With DFT-PBEsol, we obtain for BiLaBaCl8 (space group C2, No. 5) a unit cell volume of 565.3 Å³ and a number of formula units Z of 2. With r2SCAN0, we obtain for A15 Ti3Ir (space group Pm-3n) a unit cell volume of 123.8 Å³ and a number of atoms in the cell of 8. With GFN1-xTB (tight binding), we obtain for chalcopyrite AlGaAs2 (space group I-42d, No. 122) a unit cell volume of 365.0 Å³, a number of formula units Z of 4 and a volume per atom of 22.81 Å³. Calculations on Ag4PtSe3 (space group P63/mmc) with r2SCAN+rVV10 yield a unit cell volume of 301.0 Å³ and a number of formula units Z of 2. With HSEsol, we obtain for Na20Ag4Ge7RuSe28 (space group P1, No. 1) a unit cell volume of 1508 Å³ and a number of formula units Z of 1. Calculations on Pd3Hf2Si4 (space group P-3m1, No. 164) with DFT-r2SCAN yield a unit cell volume of 160.9 Å³, a number of formula units Z of 1 and a volume per atom of 17.88 Å³. Calculations on VC (space group P-6m2) with DFT-PBEsol yield a unit cell volume (2 atoms) of 18.21 Å³. With r2SCAN+D4, we obtain for LaOI (space group R-3m, No. 166) a unit cell volume (hexagonal axes, 18 atoms) of 493.0 Å³.